Simulation summary

Crystal; Space group; System; Functional; Result
TaPbS2; P63/mmc; (10-11)-oriented surface, terminated by half a layer of Pb over S; r²SCAN; vacuum work function 4.40 eV
MoGdO5; P21/c; -; HSE06; "calculated min. direct gap 3.88 eV; calculated band gap including spin-orbit coupling 3.76 eV"
PbMgC2O6; R-3; -; r²SCAN; enthalpy of formation -1.85 eV per atom
MgPb3SnS5; R3m; -1.2% uniaxial strain along [0001]; PBE0-1/3; "calculated lowest direct bandgap 1.591 eV; total energy per atom referenced to zero strain 0.759 meV per atom; uniaxial stress (+ tensile, − compressive) -0.830 GPa"